[optB88-vdW] CN2Si (space group No. 31), +3% biaxial strain in the (001) plane: volume = 9.4 Å^3/atom
[AFQMC on the volume (against r²SCAN)] antiperovskite Mg3NSb: ΔV/V (AFQMC − DFT) = -0.2 %
[DFT-HSE06] AlFe3MnO24Sc3Y8 (space group No. 9): calculated band gap = 2.69 eV
[DFT-r2SCAN] N5W3 (space group No. 129): density ρ = 9.77 g/cm³, energy above the convex hull of competing phases = 233 meV/atom, atomization energy per atom = 6.28 eV/atom, electronic DOS g(E_F) = 0.17 per eV per atom [lab value: W0.6N (alloy, δ_H^IV, P63): density = 10.63 g/cm³ (film, X-ray density from approximate composition)]
[r²SCAN+U] NaPbCrF6 (space group P-31c): ⟨V_Bader⟩(Na) = 7.9 Å³, ⟨V_Bader⟩(Pb) = 22.6 Å³, ⟨V_Bader⟩(Cr) = 7.5 Å³, ⟨V_Bader⟩(F) = 15.9 Å³
[optB88-vdW] dysprosium(III) sulfide (Dy2S3) (space group No. 62) (remark: 4f levels left out): calculated band gap = 0.77 eV [lab value: band gap = 1.77 eV (orthorhombic)]
[HSE06+SOC] GaAs0.9375Sb0.0625/In0.0625Al0.9375As (substrate: GaAs0.8125P0.1875(001)): CBO (second layer − the first layer) = 0.059 eV, VBO (first layer − the second layer) = 0.634 eV, calculated energy gap of the first layer = 1.168 eV, calculated energy gap of the second layer = 1.861 eV
[HSE06@PBE] ordered Hf0.75Zr0.25O2 (space group No. 121), +2% biaxial strain in the (001) plane, other dimensions held: calculated minimum direct band gap = 6.216 eV
[DFT-r2SCAN] AgGaMg2 (space group No. 123): K_0 = 62 GPa
[DFT-r2SCAN] Fe7Ti6Zn5 (space group No. 164): K_0 = 131 GPa
[DFT-r2SCAN] Fe4Si2Zr (space group No. 58): density ρ = 6.55 g/cm³, energy above the convex hull of competing phases = 19 meV/atom, atomization energy per atom = 5.22 eV/atom, electronic DOS g(E_F) = 0.53 per eV per atom [lab value: Fe4Si2Zr (P42/mnm): density = 6.63 g/cm³]
[r²SCAN+SOC] C19H17NS (space group No. 2): spin splitting of the valence band = 0.00 meV, VB spin-splitting coefficient α = 0.00 eV Å, spin-splitting energy ΔE (CB) = 0.00 meV, spin-splitting coefficient α_CB = 0.00 eV Å
[r²SCAN with HSE06 band edges] BiGaPt2Zr2 (space group No. 122), Te_Bi, in the growth that favours it most (remark: further charges may be stable): E_form (E_F at midgap) = 0.34 eV
[r²SCAN+rVV10] Ba6OP3 (space group No. 36): shear modulus = 10 GPa, tensile modulus = 28 GPa
[DFT-PBEsol] orthorhombic indium vanadate: lowest zone-center optical phonon frequency (negative if imaginary) = 101.8 cm-1, orientation-averaged phonon thermal conductivity at 300 K = 10.48 W m⁻¹ K⁻¹, directionally averaged lattice thermal conductivity at 300 K without isotope scattering = 10.50 W m⁻¹ K⁻¹
[r²SCAN+rVV10] Se4SiSr2 (space group No. 40): K_0 = 35 GPa